Computed values

When stibnite Sb₂S₃ is calculated with BEEF-vdW, Reuss's bound, as under hydrostatic pressure, the bulk modulus K is 13 GPa. In experiments on it, the bulk modulus is 26.9 GPa. We ran B3LYP on orthorhombic Cs₂AgVS₄ (space group Fddd, No. 70) and found that its computed smallest direct gap is 2.98 eV. When tetragonal RbBa₄Sb₃O (space group I4/mcm, No. 140) (T/K = 300) is calculated with r2SCAN+rVV10, the median mean free path of heat-carrying phonons is 18 nm, the median group velocity vg of the heat carriers is 1.6 km s⁻¹ and the median lifetime of the phonons responsible for heat conduction is 11 ps. We ran mTASK on tetragonal B₂CS (space group I4̄2d, No. 122) and found that its CBM effective mass is 0.32 m_e. We ran r2SCAN+rVV10 on amorphous aluminum silicon boron magnesium oxynitride (Al₀.₃₈Si₀.₃₁B₀.₁₆Mg₀.₁₅O₀.₉₆₂N₀.₄₁₂) (remark: a learned potential made the glass) and found that its phonon heat capacity Cv(100 K) in the harmonic approximation is 0.239 kJ/(kg K), its phonon heat capacity Cv(150 K) in the harmonic approximation is 0.407 kJ/(kg K), its phonon heat capacity Cv(200 K) in the harmonic approximation is 0.555 kJ/(kg K), its phonon heat capacity Cv(250 K) in the harmonic approximation is 0.680 kJ/(kg K), its phonon heat capacity Cv(300 K) in the harmonic approximation is 0.783 kJ/(kg K) and its phonon heat capacity Cv(400 K) in the harmonic approximation is 0.934 kJ/(kg K). We ran hybrid DFT (HSE06) on migration of the Si interstitial in ZrO₂ (monoclinic, net charge +4) (remark: this method missed its lab check) and found that its hopping barrier within the (1 0 0) plane is 2.37 eV. When Sc2MoO6 (space group P42/mnm) is calculated with DFT (r2SCAN), the NN Mo–O separation is 1.91 Å and the NN Sc–O separation is 2.09 Å. When tetragonal ZnGa₉Al₂ (space group P4/mmm, No. 123) is calculated with DFT (r2SCAN), the Al quadrupolar coupling magnitude is 4.27 MHz and the highest Al NQR frequency is 1.28 MHz.